First-principles data

Within r2SCAN+rVV10, amorphous B39N27H23Si11 at 2.801 g/cm³ (remark: a learned potential made the glass; the glass is under strong stress) is found to have a pressure of 16.0 GPa. amorphous B60N30C10 at 2.279 g/cm³ was studied in r2SCAN+rVV10 (remark: a learned potential made the glass), where its pressure equals -1.8 GPa.